Simulation summary

Q: What does r2SCAN+D4 give for Cu4SBr2 (P2_1)?
A: The electron effective mass is 0.28 mₑ.

Task: estimate the DFT-PBEsol result for GaIn3O6 (R3) (-2% equibiaxial strain in (0001)).
Answer: cell length a 5.285 Å, unit-cell parameter c 14.52 Å, density 7.236 g/cc, mean nearest-neighbor separation 2.032 Å, shortest bond length from In to its first coordination sphere 2.093 Å and maximum distance from In to its first-shell neighbors 2.260 Å

Q: What does RPBE give for Mo2TaNb (Fm-3m)?
A: The electronic DOS in a window of about ±0.2 eV centered on the Fermi energy is 0.590 states/eV per atom and the average Fermi velocity is 7.975 10⁵ m/s.

Task: estimate the DFT-r2SCAN result for PtMg2SrLi2 (P-3m1).
Answer: magnetic moment 0.0 μ_B/atom

Q: What does DFT-r2SCAN give for WZnSr2N4 (I-4)?
A: The density is 6.36 g/cc and the cohesive energy per atom is 4.89 eV per atom.

Q: What does DFT-HSE06 give for B3N2As (I-4m2)?
A: The calculated direct band gap is 1.858 eV.

Task: estimate the DFT (LDA) result for a (110) film of PbSe (about 15 Å thick, with Ge for the outermost Pb).
Answer: mean nearest-neighbor separation 2.855 Å, thickness excluding van der Waals radii 12.65 Å and first-neighbor distance from a substitutional site to the film's host atoms 2.657 Å

Task: estimate the MS2 result for WAs (I41md).
Answer: volume per atom 16 A^3/atom